Calculated properties

* Mg4Ru2O9 in P-3c1: r²SCAN stabilisation energy of spiral magnetic order with respect to the lowest-energy collinear order 0.4 meV per magnetic atom
* La2MgSnO6 in R-3, no. 148: r2SCAN+U ΔSCF, scaled to measurement estimated lowest 4f→5d absorption energy of Ce³⁺ 4.23 eV
* Mg30SnVO32 in P4/mmm: r2SCAN+U O 2p orbital occupancy per atom 5.5, normalized first moment of the occupied O 2p projected density of states about the VBM -5.28 eV
* YbTl3 in Pm-3m, no. 221, (1 1 1)-oriented surface, 8.2 Å thick film: HSEsol work function Φ 3.63 eV
* Li2AmF6 in P-31m, no. 162: r²SCAN site-resolved magnetic moment (Am) 4.54 μB
* MgRuPtSn in Pmmm, no. 47: r²SCAN Ru 4d orbital occupancy per atom 7.8, normalized first moment of the occupied Ru 4d projected density of states about E_F -2.16 eV, Pt 5d orbital occupancy per atom 9.2, normalized first moment of the occupied Pt 5d projected density of states about E_F -3.82 eV, Sn 5s orbital occupancy per atom 1.3, normalized first moment of the occupied Sn 5s projected density of states about E_F -8.89 eV
* Cs2La2CeS6 in C2/m, no. 12: r2SCAN+rVV10 F_vib including zero-point energy at 50 K 27 meV per atom, F_vib including zero-point energy at 100 K 21 meV per atom, F_vib including zero-point energy at 200 K -2 meV per atom, F_vib including zero-point energy at 298 K -36 meV per atom, F_vib including zero-point energy at 600 K -184 meV per atom, F_vib including zero-point energy at 1000 K -440 meV per atom
* Nb4MoMn in P4/mmm, no. 123: r²SCAN Nb 4d orbital occupancy per atom 4.2, normalized first moment of the occupied Nb 4d projected density of states about E_F -2.08 eV, Mo 4d orbital occupancy per atom 5.3, normalized first moment of the occupied Mo 4d projected density of states about E_F -2.05 eV, Mn 3d orbital occupancy per atom 5.9, normalized first moment of the occupied Mn 3d projected density of states about E_F -1.66 eV
* HfZrNi in Ima2, no. 46: r²SCAN D(E_F) with spin-orbit interaction 0.82 per eV per atom, cohesion energy calculated with SO coupling 5.70 eV atom⁻¹
* Y3AlSb4 in R3m, no. 160: r²SCAN calculated E_g^dir 1.266 eV
* VWS2Te2 in P3m1, no. 156, using the NbWS2Te2 cell parameters: r²SCAN magnetic moment 0.17 μ_B/atom
* TiSi2(021) (Cmcm) deposited on orthorhombic SnS(100): r2SCAN+rVV10 (remark: this method failed a lab check: work of separation) ideal work of separation 0.61 J/m^2
* Ba2LaGaS5 in P-1: r2SCAN+rVV10 m_e* at 4° from b 0.47 m₀, m_e* at 12° from the (100) plane normal 0.65 m₀, electron effective mass at 8° from the normal to the ab plane 1.6 m₀
* Ru3PtGa4 in R-3m, no. 166, Cd-on-Ga substitution (Cd_Ga) (14-fold site), 1 in every 16 substituted: r²SCAN substitution energy 1.59 eV
* NaErF4 in I41/amd: r²SCAN (remark: without LO-TO splitting) top zone-centre optical mode 483 cm^-1
* Zr16.67Si16.67O66.67 glass, Ag interstitial defect (Ag_i), averaged over sites: HSE06 (remark: this method failed its lab check; a learned potential made the glass) E(0/-1) - E_VBM 4.61 eV, E_CBM - E(0/-1) 0.95 eV, E(+1/-1) - E_VBM 4.64 eV, E_CBM - E(+1/-1) 0.92 eV
* Rh4SnAs3 in Pm, no. 6: r²SCAN atomic volume 16.3 A^3/atom
* Hf3Rh in P4/mmm, no. 123: r²SCAN electric field gradient V_zz at Rh -2.82 ×10²¹ V/m², electric field gradient asymmetry η at the rhodium nucleus 0.00
* amorphous Hf55Al25Si13Ti7 oxide: r2SCAN+rVV10 (remark: a learned potential made the glass) optical relative permittivity ε_opt 3.77, ε_static 15.1
* TiPdBi in I4/mmm: r²SCAN perceptual lightness L* 75, CIELAB a* 0.00, CIE b* 2, C* (CIELAB color) 2
* RuCoNiCu2Al5 in Amm2, no. 38, under uniaxial strain of -3.6% in the [001] direction: r²SCAN magnetic moment 0.05 μ_B/atom
* Mo6AgC in Cm: r²SCAN formation energy 0.02 eV atom⁻¹
* Nb2Ru3In in P4/mmm, no. 123, 99Ru Mössbauer resonance: r²SCAN average Mössbauer isomer shift (IS) referenced to ruthenium metal -0.21 mm/s
* Ba3Sc2O5Se in P4/mmm, at 300 K: r²SCAN upper cut-off frequency enclosing 50% of the integrated spectral thermal conductivity κ(ω) 75 cm^-1, upper cut-off frequency enclosing 90% of the integrated spectral thermal conductivity κ(ω) 324 cm^-1